Calculated properties

crystal  space group  functional  average distance from the Ti site to its 7 nearest neighbors [angstrom]
baddeleyite-type titanium dioxide  P21/c, #14  DFT-PBEsol  2.018